Calculated properties

With optB86b-vdW, we obtain for MgLa2ZrO6 in R3 (remark: doubtful) a cell volume (hexagonal axes) of 394.6 Å³, a number of atoms in the cell of 30 and a volume per atom of 13.15 Å³.